DFT results

Y5Sc3O4 in C2 | MACE-MPA-0 (machine-learned potential) | volume of the unit cell: 442.6 Å³ | number of atoms in the cell: 24 | volume per atom: 18.44 Å³
Bi1 Cu1 Sr1 in P-6m2, no. 187 | PBEsol | unit cell volume: 81.60 Å³ | number of atoms in the cell: 3 | volume per atom: 27.20 Å³